First-principles data

When Ba₂WAlO₆ [Fm3̄m] is calculated with DFT-PBEsol, the density of states within about 0.2 eV of the Fermi energy is 0.466 states/eV per atom, the G_Hill is 101.2 GPa, the VRH Young's modulus is 255.8 GPa, the elastic stiffness coefficient c11 is 286.2 GPa, the elastic stiffness coefficient c12 is 128.4 GPa and the elastic stiffness coefficient c44 is 119.5 GPa.